First-principles data

formula; symmetry; functional; result
Cu1 Li2 Sb1; F-43m; r2SCAN+rVV10; "unit-cell volume (Z = 4) 246.7 Å³; volume per atom 15.42 Å³"
Fe2CoMn2Ni; P4mm; r2SCAN+rVV10; cell volume (6 atoms) 74.04 Å³
Lu1 Nb1 O8 Si2; I-4m2; MACE-MPA-0+D3(BJ) (machine-learned potential); "unit cell volume 263.8 Å³; number of atoms in the cell 24"
B2NSb; P3m1; PBE; "unit cell volume 48.92 Å³; number of formula units Z 1; volume per atom 12.23 Å³"
Ag1 Cr1 Cu1 O4; I-4; r2SCAN; "unit cell volume (14 atoms) 208.1 Å³; volume per atom 14.86 Å³"
InMoO4F; C2/m; PET-OMat-S (machine-learned potential); "volume of the conventional unit cell 502.8 Å³; number of formula units Z 4"
Ag1 F2 H1; R-3m; revPBE+D3(BJ); "unit cell volume (hexagonal axes) 178.6 Å³; number of formula units Z 3"
Cd1 S3 Zn2; Cmc21; Stillinger-Weber (force field); "volume of the conventional unit cell 512.4 Å³; number of formula units Z 4"